Calculated properties

DFT (PBEsol) gives SnHgS2 (space group R-3m) a unit cell volume (hexagonal axes) of 296.6 Å³, a number of formula units Z of 3 and a volume per atom of 24.71 Å³.